{"formula": "BiAuO3", "sg": "Pbcm", "case": "at 300 K", "xc": "DFT-r2SCAN", "heat-carrier mean free path (median) [nm]": 6.9, "median group velocity vg of the heat carriers [km s⁻¹]": 1.8, "median relaxation time of heat-carrying phonons [ps]": 4.1}
{"formula": "vanadium(III) bromide (VBr3)", "sg": "P-1", "case": "at 600 K", "xc": "r2SCAN+U+rVV10", "heat-carrier mean free path (median) [nm]": 7.8, "median group velocity vg of the heat carriers [km s⁻¹]": 1.7, "median relaxation time of heat-carrying phonons [ps]": 4.1}
{"formula": "MgPtTeO6", "sg": "P42nm", "case": "at 300 K", "xc": "DFT-r2SCAN", "heat-carrier mean free path (median) [nm]": 120, "median group velocity vg of the heat carriers [km s⁻¹]": 3.6, "median relaxation time of heat-carrying phonons [ps]": 27}
{"formula": "thorium nitride chloride (ThNCl)", "sg": "P4/nmm", "case": "at 300 K", "xc": "DFT-r2SCAN", "heat-carrier mean free path (median) [nm]": 15, "median group velocity vg of the heat carriers [km s⁻¹]": 2.5, "median relaxation time of heat-carrying phonons [ps]": 7.6}
{"formula": "FeVSe2", "sg": "P-4m2", "case": "at 300 K", "xc": "r2SCAN+rVV10", "heat-carrier mean free path (median) [nm]": 49, "median group velocity vg of the heat carriers [km s⁻¹]": 2.1, "median relaxation time of heat-carrying phonons [ps]": 19}
{"formula": "MgHfN2", "sg": "I41/amd", "case": "at 600 K", "xc": "DFT-r2SCAN", "heat-carrier mean free path (median) [nm]": 73, "median group velocity vg of the heat carriers [km s⁻¹]": 4.1, "median relaxation time of heat-carrying phonons [ps]": 15}
{"formula": "MgSnTeO6", "sg": "P321", "case": "at 300 K", "xc": "DFT-r2SCAN", "heat-carrier mean free path (median) [nm]": 82, "median group velocity vg of the heat carriers [km s⁻¹]": 3.3, "median relaxation time of heat-carrying phonons [ps]": 21}
{"formula": "actinium oxychloride (AcOCl)", "sg": "P4/nmm", "case": "at 300 K", "xc": "DFT-r2SCAN", "heat-carrier mean free path (median) [nm]": 15, "median group velocity vg of the heat carriers [km s⁻¹]": 2.0, "median relaxation time of heat-carrying phonons [ps]": 9.8}
{"formula": "chalcopyrite BeGeAs2", "case": "at 600 K", "xc": "DFT-r2SCAN", "heat-carrier mean free path (median) [nm]": 140, "median group velocity vg of the heat carriers [km s⁻¹]": 2.9, "median relaxation time of heat-carrying phonons [ps]": 48}
{"formula": "Ga3AlSe4", "sg": "P63mc", "case": "at 600 K", "xc": "r2SCAN+rVV10", "heat-carrier mean free path (median) [nm]": 50, "median group velocity vg of the heat carriers [km s⁻¹]": 2.1, "median relaxation time of heat-carrying phonons [ps]": 19}
{"formula": "Cu2HfTe2Se", "sg": "C2/m", "case": "at 300 K", "xc": "DFT-r2SCAN", "heat-carrier mean free path (median) [nm]": 63, "median group velocity vg of the heat carriers [km s⁻¹]": 1.7, "median relaxation time of heat-carrying phonons [ps]": 33}
{"formula": "YMoO3", "sg": "Pnma", "case": "at 300 K", "xc": "r2SCAN+U", "heat-carrier mean free path (median) [nm]": 2.1, "median group velocity vg of the heat carriers [km s⁻¹]": 2.5, "median relaxation time of heat-carrying phonons [ps]": 0.90}
{"formula": "Gd2S3-type Y2O3", "sg": "Pnma", "case": "at 300 K", "xc": "DFT-r2SCAN", "heat-carrier mean free path (median) [nm]": 5.8, "median group velocity vg of the heat carriers [km s⁻¹]": 3.1, "median relaxation time of heat-carrying phonons [ps]": 2.0}
{"formula": "T′-La438", "case": "at 300 K", "xc": "r2SCAN+U", "heat-carrier mean free path (median) [nm]": 12, "median group velocity vg of the heat carriers [km s⁻¹]": 2.7, "median relaxation time of heat-carrying phonons [ps]": 6.1}
{"formula": "Ca3P4", "sg": "Fdd2", "case": "at 300 K", "xc": "DFT-r2SCAN", "heat-carrier mean free path (median) [nm]": 30, "median group velocity vg of the heat carriers [km s⁻¹]": 3.4, "median relaxation time of heat-carrying phonons [ps]": 8.3}
{"formula": "Cr2SiO4", "sg": "Fddd", "case": "at 600 K", "xc": "r2SCAN+U", "heat-carrier mean free path (median) [nm]": 17, "median group velocity vg of the heat carriers [km s⁻¹]": 3.5, "median relaxation time of heat-carrying phonons [ps]": 4.2}
{"formula": "ZnAlCr4S8", "sg": "F-43m", "case": "at 600 K", "xc": "DFT-r2SCAN", "heat-carrier mean free path (median) [nm]": 65, "median group velocity vg of the heat carriers [km s⁻¹]": 3.4, "median relaxation time of heat-carrying phonons [ps]": 17}
{"formula": "SrTb2O4", "sg": "Pnma", "case": "at 300 K", "xc": "DFT-r2SCAN", "heat-carrier mean free path (median) [nm]": 24, "median group velocity vg of the heat carriers [km s⁻¹]": 2.6, "median relaxation time of heat-carrying phonons [ps]": 8.1}
{"formula": "BaMg2P2", "sg": "P-3m1", "case": "at 300 K", "xc": "r2SCAN+rVV10", "heat-carrier mean free path (median) [nm]": 54, "median group velocity vg of the heat carriers [km s⁻¹]": 3.1, "median relaxation time of heat-carrying phonons [ps]": 18}
{"formula": "Ba2IrTaO6", "sg": "Fm-3m", "case": "at 300 K", "xc": "DFT-r2SCAN", "heat-carrier mean free path (median) [nm]": 28, "median group velocity vg of the heat carriers [km s⁻¹]": 2.8, "median relaxation time of heat-carrying phonons [ps]": 10}
{"formula": "LaScTe3", "sg": "Pnma", "case": "at 300 K", "xc": "r2SCAN+rVV10", "heat-carrier mean free path (median) [nm]": 12, "median group velocity vg of the heat carriers [km s⁻¹]": 1.5, "median relaxation time of heat-carrying phonons [ps]": 8.5}
{"formula": "AgCoS2", "sg": "P63/mmc", "case": "at 300 K", "xc": "DFT-r2SCAN", "heat-carrier mean free path (median) [nm]": 48, "median group velocity vg of the heat carriers [km s⁻¹]": 3.6, "median relaxation time of heat-carrying phonons [ps]": 13}
{"formula": "La2Fe2S5", "sg": "Cmc21", "case": "at 300 K", "xc": "DFT-r2SCAN", "heat-carrier mean free path (median) [nm]": 6.9, "median group velocity vg of the heat carriers [km s⁻¹]": 2.4, "median relaxation time of heat-carrying phonons [ps]": 2.9}
{"formula": "KNaSmTaO5", "sg": "P4/nmm", "case": "at 300 K", "xc": "DFT-r2SCAN", "heat-carrier mean free path (median) [nm]": 28, "median group velocity vg of the heat carriers [km s⁻¹]": 2.3, "median relaxation time of heat-carrying phonons [ps]": 11}